Computed values

Co5Al (space group Amm2, no. 38), ISPIN = 1 by BEEF-vdW (remark: doubtful: it includes the strain energy of another functional's geometry) -> total energy with respect to the ferromagnetically initialised solution 189.2 meV per Co atom
Co6BSiGe (space group P-6), no spin by mBEEF (remark: doubtful: it includes the strain energy of another functional's geometry) -> total energy with respect to the ferromagnetically initialised solution 176.1 meV per Co atom